Simulation summary

PBEsol+DMFT at 600 K with no U on the anions predicts that iron sesquioxide (Ia-3) has a photon energy at which an insulator's DMFT absorption coefficient reaches 5 μm⁻¹ of 3.3 eV, an absorption coefficient at a wavelength of 633 nm from dynamical mean-field theory of 0.0 per μm, a reflectivity at 633 nm (DMFT) of 11 %, a theoretical paramagnetic bandgap E<sub>g</sub> in the dynamical mean-field theory optics calculation of 3.1 eV and a solar-weighted absorptance of a 200 nm layer from dynamical mean-field theory of 3.6 %. In the lab, it shows a band gap of 1.9 eV (β).